Computed values

trigonal Cl6 In1 Sn1 Tb1 [P312]
functional: r²SCAN+rVV10
effective mass of conduction electrons within the a–b plane: 2.0 m0
electron effective mass along the c axis: 1.4 m0